Simulation summary

| crystal | space group | system | functional | formation energy in the 0 charge state with the Fermi level at the valence band maximum [eV] | formation energy in the -1 charge state with the Fermi level at the valence band maximum [eV] |
|---|---|---|---|---|---|
| MgZn$_2$(AsO$_4$)$_2$ | P2$_1$/c, No. 14 | Zn-on-Mg antisite defect, in the growth limit that most favours this defect | r²SCAN with HSE06 band edges | 0.17 | 6.00 |